compound, symmetry, theory, remark, ΔE_f [eV atom⁻¹], experiment
trigonal hafnium zirconium platinum selenide (HfZrPtSe6), No. 156, r²SCAN+rVV10, doubtful: it includes the strain energy of another functional's geometry, -1.2, -
tetragonal Gd2Ni2In intermetallic, No. 127, MACE-MPA-0 (machine-learned potential), -, -0.5, -
ScAg2Zn, Cmcm, LDA, doubtful: it includes the strain energy of another functional's geometry, -0.2, -
tetragonal thallium monosulfide, No. 140, optB88-vdW, -, -0.3, formation enthalpy -52.72 kJ/mol (298 K)
BaScSnWO5N, Cm, r²SCAN, -, -2.4, -
Ba2SrMgS4, P2/m, GGA-PBEsol, -, -1.9, -
orthorhombic Pd3Pt3Cu2 intermetallic, No. 71, PET-OMat-S (machine-learned potential), -, -0.1, -
hexagonal magnesium selenide (MgSe2), No. 194, r²SCAN+rVV10, -, -0.9, -